DFT results

compound; symmetry; system; functional; remark; result
InVO4 (indium vanadate); Cmcm; at a temperature of 600 K; r2SCAN; -; "lattice thermal conductivity (k_L) 5.5 W/m-K; κ_lat without phonon-isotope scattering 5.5 W/m-K; lattice thermal conductivity κ_L for 100 nm grains 3.7 W/m-K; lattice component of thermal diffusivity 2.0 mm²/s; C_V 2.77 MJ/(m³ K); heat-capacity-weighted anharmonic phonon linewidth as a percentage of frequency 3.4"
niobium iron boride (NbFeB2); Pnma; -; r2SCAN; -; "mean Bader charge on niobium atoms 1.46 e; mean Bader charge on iron atoms 0.19 e; mean Bader charge on boron atoms -0.82 e"
In2Sb2SeSTe4; P2/m; -; r²SCAN+D3(BJ); -; density of electronic states g(E) within roughly 0.2 eV on either side of the Fermi level 0.319 states/eV per atom
VNiRuGe; I-4m2; -; r2SCAN; -; "second-order elastic constant C11 286 GPa; second-order elastic constant C12 208 GPa; second-order elastic constant C13 194 GPa; second-order elastic constant C33 319 GPa; second-order elastic constant C44 66.6 GPa; second-order elastic constant C66 137 GPa"
Nb2W3 intermetallic; I4/mmm; -; r2SCAN; -; formation energy per atom -0.05 eV per atom
AlGa4P4As(100) surface; I-4m2; 7.8 Å thick film; mBEEF; doubtful: it includes the strain energy of another functional's geometry; surface energy 0.81 J/m2
TaRh2Cu intermetallic; P4/mmm; -; r2SCAN; -; volume 14.0 Å³ per atom
Cs2PoAt6(111) surface; Fm-3m; 13.8 Å thick film; r²SCAN+D3(BJ); -; surface electron affinity (EA) 4.18 eV
scandium niobium fluoride (ScNbF7); P4_2/mnm; -; r²SCAN+rVV10; -; formation energy per atom -3.67 eV per atom
ZrNi2Hg3; P6/mmm; -; r2SCAN; doubtful: two programs disagree under PBEsol; softest optical mode frequency at q = 0 (negative if unstable) -62.12 cm⁻¹
Pb2Sn3SeTe4; C2/m; -; r2SCAN; -; "average distance between Pb and its 6 nearest neighbours 3.225 Å; average distance between Sn and its 6 nearest neighbours 3.158 Å"
LaVO4 (lanthanum vanadate); P2_1/c; -; r2SCAN; -; "average frequency weighted by the La partial VDOS 122 cm⁻¹; average frequency weighted by the V partial VDOS 424 cm⁻¹; average frequency weighted by the O partial VDOS 419 cm⁻¹"